DFT results

According to r²SCAN, BiMn7O12 (Im-3) has a net magnetic moment of 28.0 μB per formula unit.
According to HSE06, defect chalcopyrite zinc gallium selenide (I-4) has a net magnetic moment of 0.00 μB per formula unit.
At the r²SCAN level, OsAlCaO6 (P-31c) shows a net magnetic moment of 1.00 μB per formula unit.
At the r²SCAN+U level, CdCuLi2Cl6 (C2/c) shows a net magnetic moment of 1.0 μB per formula unit.
At the WC level, Pt3V (Pm-3m) shows a net magnetic moment of 1.30 μB per formula unit.
At the r²SCAN level, Ba5OS4 (I4) shows a net magnetic moment of 0.00 μB per formula unit.
At the r²SCAN+rVV10 level, CrP2N5 (P2_1/c) shows a net magnetic moment of 0.00 μB per formula unit.
At the r²SCAN level, Sc7Au6AgO14 (P-1) shows a net magnetic moment of 0.00 μB per formula unit.
At the HSE06 level, BaSrCo4O6 (C2/m) (remark: another spin order may be lower) shows a net magnetic moment of 4.00 μB per formula unit.
At the r²SCAN level, Mo2CrAl3Ge3 (Fdd2) shows a net magnetic moment of 2.93 μB per formula unit.
At the r²SCAN level, AlInV6 (Pm-3) shows a net magnetic moment of 0.00 μB per formula unit.
At the r²SCAN level, ZrMg (Pm-3m) shows a net magnetic moment of 0.00 μB per formula unit.